Calculated properties

Crystal, Space group, Theory, Result
YAsS, P4/nmm, DFT-r2SCAN, cohesive energy 5.10 eV/atom; states at Fermi level 0.07 per eV per atom; unenhanced Sommerfeld coefficient 0.48 mJ/(mol K²); density 5.25 g/cm³
CuIn5, P4/mmm, DFT-r2SCAN, cohesive energy 2.61 eV/atom; states at Fermi level 0.41 per eV per atom; unenhanced Sommerfeld coefficient 5.76 mJ/(mol K²); density 7.63 g/cm³
CoIn, P6/mmm, DFT-r2SCAN, cohesive energy 3.55 eV/atom; states at Fermi level 0.53 per eV per atom; unenhanced Sommerfeld coefficient 2.48 mJ/(mol K²); density 8.13 g/cm³
Cu2NpI6, C2/m, r2SCAN+rVV10, cohesive energy 3.12 eV/atom; states at Fermi level 0.59 per eV per atom; unenhanced Sommerfeld coefficient 12.60 mJ/(mol K²); density 5.54 g/cm³; formation energy with spin-orbit coupling -0.657 eV/atom
In3Ga, Fm-3m, DFT-r2SCAN, cohesive energy 2.42 eV/atom; states at Fermi level 0.46 per eV per atom; unenhanced Sommerfeld coefficient 4.32 mJ/(mol K²); density 7.00 g/cm³